Hf2TiSiO8 (space group I-4m2) by HSE06+BSE → lowest direct exciton binding energy 0.592 eV, lowest bright exciton energy 4.747 eV, BSE refractive index at 589 nm 2.114